First-principles data

Task: estimate the DFT (r2SCAN) result for the (001) CoCaN surface in P42/mmc, No. 131.
Answer: specific surface energy 1.37 J m-2

Task: estimate the DFT-PBEsol result for the (001) Sr3SeTe2 surface in Immm, No. 71 (13.8 Å thick film).
Answer: specific surface energy 0.60 J m-2

Q: What does r²SCAN+SOC give for the (11-20) surface of FrLuS2 in P63/mmc (9.9 Å film) (remark: doubtful: it includes the strain energy of another functional's geometry)?
A: The specific surface energy is 0.54 J m-2.

Q: What does r²SCAN+rVV10 give for the (110) SnLa3LiTe3 surface in Cc, No. 9?
A: The specific surface energy is 0.67 J m-2.

Q: What does DFT (r2SCAN) give for the (100) GaFe10B3 surface in Fm-3m, No. 225?
A: The specific surface energy is 2.38 J m-2.

Task: estimate the DFT-PBEsol result for the (100) NiPrSi2 surface in Cmcm, No. 63 (NSP calculation).
Answer: specific surface energy 1.66 J m-2

Q: What does r²SCAN+rVV10 give for the (110) Bi3PbNa4 surface in Pmma, No. 51?
A: The specific surface energy is 0.45 J m-2.

Task: estimate the DFT (r2SCAN) result for the (112) monoclinic BiBa2SbO6 surface.
Answer: specific surface energy 0.70 J m-2

Q: What does DFT (r2SCAN) give for the (12-32) Os3V2Ti3 surface in R-3m, No. 166?
A: The specific surface energy is 3.18 J m-2.

Q: What does r²SCAN+rVV10 give for the (102) SnIn2ZnP4 surface in I-42m, No. 121?
A: The specific surface energy is 0.91 J m-2.

Task: estimate the r²SCAN+rVV10 result for the (10-1) surface of Sr2AlGeP in P21/m (ending in Ge over Sr).
Answer: specific surface energy 0.73 J m-2

Q: What does MACE-MPA-0 (machine-learned potential) give for the (110) TaYO4 surface in I41md, No. 109 (9.8 Å thick film)?
A: The specific surface energy is 0.81 J m-2.

Q: What does DFT (r2SCAN) give for the (111) CdMg5O6 surface in C2/m, No. 12 (Mg2O-terminated, with O beneath)?
A: The specific surface energy is 1.56 J m-2.

Q: What does DFT (r2SCAN) give for the (10-10) surface of Ti6Zn2N in P-3m1?
A: The specific surface energy is 1.99 J m-2.

Q: What does r²SCAN+rVV10 give for the (310) Sn4In3Pd surface in I4/mmm, No. 139 (remark: perhaps lowered by a distortion)?
A: The specific surface energy is 0.25 J m-2.

Task: estimate the DFT (r2SCAN) result for the (10-11) BaKP surface in P-62m, No. 189.
Answer: specific surface energy 0.38 J m-2

Task: estimate the DFT (r2SCAN) result for the (20-1) surface of Y2Mn2Si2C in C2/m (ending in half a plane of C over Y).
Answer: specific surface energy 1.98 J m-2

Task: estimate the r²SCAN+rVV10 result for the (101) Ni2Rh4Ti2B surface in I4/mmm, No. 139 (17.7 Å thick film).
Answer: specific surface energy 2.72 J m-2

Q: What does DFT (r2SCAN) give for the (100) CaMgAsO4F surface in C2/c, No. 15 (O-terminated, with O and CaMgAsF beneath)?
A: The specific surface energy is 0.61 J m-2.

Task: estimate the r²SCAN+rVV10 result for the (111) In32AuAs7P24 surface in Cmm2, No. 35.
Answer: specific surface energy 0.78 J m-2

Q: What does DFT (r2SCAN) give for the (11-21) SrSi4O9 surface in P321, No. 150?
A: The specific surface energy is 1.11 J m-2.

Task: estimate the DFT (r2SCAN) result for the (001) surface of Gd2Mo3O12 in Pba2.
Answer: specific surface energy 0.57 J m-2

Task: estimate the r²SCAN+U result for the (010) NbCuO3F surface in P-1, No. 2.
Answer: specific surface energy 0.52 J m-2

Task: estimate the DFT (r2SCAN) result for the (10-17) CaSr4O5 surface in R-3m, No. 166.
Answer: specific surface energy 0.83 J m-2

Task: estimate the DFT (r2SCAN) result for the (11-20) surface of NiCu3Al6 in P3m1 (6.1 Å film).
Answer: specific surface energy 1.32 J m-2

Task: estimate the GAM result for the (010) Fe3B4 surface in Immm, No. 71 (5.9 Å thick film) (remark: doubtful: it includes the strain energy of another functional's geometry).
Answer: specific surface energy 3.33 J m-2

Task: estimate the r²SCAN+rVV10 result for the (111) SnCd3Hg3TlAs3Se12 surface in P1, No. 1.
Answer: specific surface energy 0.43 J m-2

Task: estimate the DFT (r2SCAN) result for the (310) B2 MgLu surface.
Answer: specific surface energy 1.18 J m-2

Task: estimate the DFT (r2SCAN) result for the (110) thortveitite-type Sc2Si2O7 surface (terminated by 2 O, with Sc beneath).
Answer: specific surface energy 1.04 J m-2

Task: estimate the DFT (r2SCAN) result for the (0001) W4TiC5 surface in P-6m2, No. 187.
Answer: specific surface energy 4.25 J m-2

Task: estimate the r²SCAN+D3(BJ)-ATM result for the (100) CuY3O surface in Cmcm, No. 63 (3.6 Å thick film) (remark: doubtful: it includes the strain energy of another functional's geometry).
Answer: specific surface energy 1.11 J m-2

Task: estimate the DFT (r2SCAN) result for the (201) surface of ScNiGe in Pnma (no spin).
Answer: specific surface energy 1.65 J m-2